Computed values

| formula | theory | remark | result |
|---|---|---|---|
| Sb2Te3(0001)/rhombohedral MoS2(0001) | r2SCAN+rVV10 | - | work of separation 0.28 J/m²; shortest distance across 3.55 Å; interface dipole -0.18 eV |
| Sb2Te3(0001)/Ge2Sb2Te5(0001) | r2SCAN+rVV10 | - | work of separation 0.339 J/m²; shortest distance across 3.89 Å; interface dipole 0.0154 eV |
| TaO2(100)/AlAsO4(0001) | r2SCAN+rVV10 | this method failed a lab check: work of separation | work of separation 1.35 J/m² |
| P42/mnm SnO2(101) on R-3 CaPdF6(11-20) | r2SCAN+rVV10 | - | work of separation 0.98 J/m²; shortest distance across 2.14 Å; interface dipole -0.60 eV |
| ZnWO4(110)/cubic C(100) | r2SCAN+rVV10 | - | work of separation 1.13 J/m²; shortest distance across 1.42 Å; interface dipole 0.16 eV |
| ZnSe(110)/Ag2O(110) | r2SCAN+rVV10 | - | work of separation 1.08 J/m²; shortest distance across 1.92 Å; interface dipole 0.871 eV |
| Ni(111) on a Ti-terminated TiB2(0001) (aluminium diboride type) substrate | r2SCAN+rVV10 | this method failed its lab check | work of separation 5.49 J/m²; work of adhesion (at most twice the metal's surface energy) 4.94 J/m²; contact angle 0 degrees |
| Fd-3m NdMg2(100) on Pm-3n Cr3Si(100) | r2SCAN+rVV10 | - | work of separation 3.00 J/m²; shortest distance across 2.74 Å; contact potential -1.72 eV |
| Sn(100) on Al-ended Ti3AlC2(0001) (312 MAX structure) | r2SCAN+rVV10 | - | work of separation 1.46 J/m²; work of adhesion (at most twice the metal's surface energy) 1.19 J/m²; contact angle 0 degrees; spacing 2.51 Å |
| Nb(110) on a Si-terminated La2SiO5(010) (X1 oxyorthosilicate type) substrate | r2SCAN+rVV10 | this method failed its lab check | work of separation 1.25 J/m²; work of adhesion (at most twice the metal's surface energy) 1.25 J/m²; contact angle 120 degrees |
| P-3m1 Ge2Sb2Te5(0001) on C2/c Bi2Ti4O11(100) | r2SCAN+rVV10 | - | work of separation 0.177 J/m²; shortest distance across 3.11 Å; interface dipole -0.208 eV |
| orthorhombic BiVO4(010)/ZnP2(001) | r2SCAN+rVV10 | - | work of separation 0.84 J/m²; shortest distance across 2.03 Å; interface dipole 0.56 eV |
| TaAs2(20-1)/CoSi2(111) | r2SCAN+rVV10 | - | work of separation 1.88 J/m²; shortest distance across 2.36 Å; contact potential 0.239 eV |
| C2/m Ni3Sn4(001) on I4/mmm TiGa3(001) | r2SCAN+rVV10 | - | work of separation 2.45 J/m²; shortest distance across 2.36 Å; contact potential 0.10 eV |
| R-3c Ga2O3(0001) on R-3c CaCO3(0001) | r2SCAN+rVV10 | - | work of separation 1.32 J/m²; shortest distance across 1.97 Å; interface dipole 1.10 eV |
| Na(110) on YF3(001) (β-YF3 structure) | r2SCAN+rVV10 | this method failed a lab check: a work of adhesion's change between two substrates | work of separation 0.55 J/m²; work of adhesion (at most twice the metal's surface energy) 0.53 J/m²; contact angle 0 degrees |